* Sc2InAlN4 (R3m): vdW-DF-cx volume 10.9 Å³/atom
* MgBi₂O₄ (C2/m, monoclinic), Sn-for-Bi substitution: HSE06 hybrid DFT transition level above valence band (+1/-1) 2.13 eV, transition level below conduction band (+1/-1) 1.10 eV
* indium(I) bromide (InBr) (Cmcm, orthorhombic), at the r2SCAN+rVV10 geometry: r²SCAN+rVV10 with independent particles and r²SCAN+rVV10's gap (remark: at long wavelengths) refractive index 2.79, birefringence 0.346
* WS2 (P-6m2): r²SCAN + spin-orbit coupling (remark: The undoped crystal's own electrons and holes change the coefficient by 10 μV/K or more up to 10¹⁸ per cm³ at 900 K, and the second set's often at heavier doping and lower temperature too. Those values hang on the gap, and on giving electrons and holes the same relaxation time. r2SCAN usually makes a gap too narrow. HSE06 gives these bands a gap of 1.59 eV) undoped carriers of each sign (600 K) 1.1e+15 per cm³, undoped carriers of each sign (900 K) 9.6e+16 per cm³
* Ag₂BaSb₂ (P4/nmm, tetragonal): r²SCAN+rVV10 states at the Fermi level per eV per atom of its element (Ba 5d) 0.22, states at the Fermi level per eV per atom of its element (Ag 4d) 0.094, states at the Fermi level per eV per atom of its element (Sb 5s) 0.029, states at the Fermi level per eV per atom of its element (Sb 5p) 0.54
* K3Ce2NpN6 (C2/m): r2SCAN meta-GGA mean electron effective mass 32.00 m_e
* VSnI₄ (C2/m, monoclinic): r²SCAN+U+rVV10 shifted to the HSE06 gap refractive index at 589 nm (nearly perpendicular to the bc plane) 2.50, refractive index at 589 nm (along b) 2.65, refractive index at 589 nm (at 10° from c) 2.72
* InSrBa (I4mm, tetragonal): r2SCAN meta-GGA electrons per atom (filled shells, Ba 5p) 6.0, band centre from the Fermi level (filled shells, Ba 5p) -14.49 eV, electrons per atom (filled shells, In 5s) 1.7, band centre from the Fermi level (filled shells, In 5s) -5.12 eV, electrons per atom (filled shells, In 5p) 3.0, band centre from the Fermi level (filled shells, In 5p) -1.08 eV